First-principles data

According to DFT-PBEsol, silver aluminum telluride (AgAlTe2) (space group P-4m2) has a unit-cell volume of 120.2 Å³, a number of atoms in the cell of 4 and a volume per atom of 30.04 Å³.
According to MACE-MPA-0 (machine-learned potential), AlGaPSb (space group P3m1) has a unit-cell volume (8 atoms) of 201.1 Å³ and a volume per atom of 25.13 Å³.
At the DFT-r2SCAN level, MgZrO3 (space group R-3) shows a unit-cell volume (hexagonal axes) of 348.3 Å³ and a number of atoms in the cell of 30.
According to r2SCAN+D4, P2Br3OCl3 (space group P-1) has a unit-cell volume of 520.4 Å³, a number of atoms in the cell of 18 and a volume per atom of 28.91 Å³.
At the PET-OMat-S (machine-learned potential) level, NiMo2W2 (space group P1) shows a unit-cell volume (Z = 1) of 75.62 Å³ and a volume per atom of 15.12 Å³.
According to DFT-r2SCAN, Al4Ta2C5 (space group R-3m) has a unit-cell volume (hexagonal axes) of 369.3 Å³ and a number of formula units Z of 3.
According to DFT-HSE06, PtRb2 (space group Fm-3m) has a unit-cell volume of 507.8 Å³ and a number of formula units Z of 4.
At the PET-MAD-S 1.6 (machine-learned potential) level, L12 Pt3Pb (space group Pm-3m) shows a unit-cell volume (Z = 1) of 69.36 Å³.
At the MACE-MPA-0 (machine-learned potential) level, Al2Ag2SO3 (space group C2) shows a unit-cell volume (16 atoms) of 239.8 Å³ and a volume per atom of 14.99 Å³.
At the PET-OMat-S (machine-learned potential) level, Si (space group Pm-3m) shows a unit-cell volume (1 atom) of 16.13 Å³.
At the PET-MAD-S 1.6 (machine-learned potential) level, spinel CdAl2S4 (space group Fd-3m) shows a unit-cell volume of 1093 Å³ and a number of formula units Z of 8.
According to DFT-r2SCAN, Pb2Sn2GeSTe4 (space group Imm2) has a unit-cell volume (Z = 2) of 633.8 Å³ and a volume per atom of 31.69 Å³.
According to DFT-r2SCAN, MoWO6 (space group R3m) has a unit-cell volume (hexagonal axes) of 339.0 Å³ and a number of formula units Z of 3.
At the DFT-r2SCAN level, AlGa4P5 (space group R3m) shows a unit-cell volume (hexagonal axes) of 608.3 Å³, a number of formula units Z of 3 and a volume per atom of 20.28 Å³.
According to DFT-r2SCAN, AgCaNaC4 (space group R3m) has a unit-cell volume (hexagonal axes, 21 atoms) of 457.2 Å³ and a volume per atom of 21.77 Å³.
At the DFT-PBEsol level, TaNbAsP (space group Imm2) shows a unit-cell volume of 130.3 Å³, a number of formula units Z of 2 and a volume per atom of 16.28 Å³.
According to DFT-PBEsol, Zr3Si3N8 (space group R-3m) has a unit-cell volume (hexagonal axes, Z = 3) of 454.5 Å³ and a volume per atom of 10.82 Å³.
According to SevenNet-0 (machine-learned potential), Ba2Ag2PSb (space group P-6m2) has a unit-cell volume of 178.1 Å³ and a number of atoms in the cell of 6.
According to DFT-PBE, La10OSe14 (space group I4_1/acd) has a unit-cell volume (Z = 8) of 5426 Å³.
At the LAK level, lithium phosphate (Li3PO4) (space group P-43m) shows a unit-cell volume of 121.4 Å³ and a number of formula units Z of 1.
According to DFT-PBE, HgCdTe2 (space group P3m1) has a unit-cell volume of 146.4 Å³ and a number of formula units Z of 1.
At the DFT-PBEsol level, ScNaSSe (space group P3m1) shows a unit-cell volume of 93.34 Å³ and a number of formula units Z of 1.
At the DFT-PBE level, monoclinic gallium(III) sulfide (space group Cc) shows a unit-cell volume of 457.1 Å³ and a number of formula units Z of 4.
According to PET-OMat-S (machine-learned potential), Hf2Ga (space group I4/mcm) has a unit-cell volume of 237.9 Å³ and a number of formula units Z of 4.
At the DFT (LDA) level, Al2Hg (space group Fm-3m) shows a unit-cell volume (12 atoms) of 237.7 Å³ and a volume per atom of 19.80 Å³.
At the OFR2 level, Nb3TaAsSb3 (space group Pmm2) shows a unit-cell volume of 160.3 Å³ and a number of formula units Z of 1.
According to WC, CdTi2Mo (space group P4/mmm) has a unit-cell volume (Z = 1) of 67.21 Å³ and a volume per atom of 16.80 Å³.
According to DFT (LDA), CdSn2O3 (space group P4/nmm) has a unit-cell volume (Z = 2) of 212.8 Å³ and a volume per atom of 17.74 Å³.
According to SevenNet-l3i5 (machine-learned potential), SnZn2SiO6 (space group R3) has a unit-cell volume (hexagonal axes) of 306.1 Å³ and a number of formula units Z of 3.
According to DFT-r2SCAN, Na4PrPu3S8 (space group R-3m) has a unit-cell volume (hexagonal axes, Z = 3) of 1158 Å³.
At the r2SCAN+rVV10 level, AlNa2F5 (space group P4/mmm) shows a unit-cell volume (Z = 1) of 103.3 Å³ and a volume per atom of 12.91 Å³.
At the DFT-r2SCAN level, Pd3RhFe4 (space group P4/mmm) shows a unit-cell volume of 109.6 Å³ and a number of formula units Z of 1.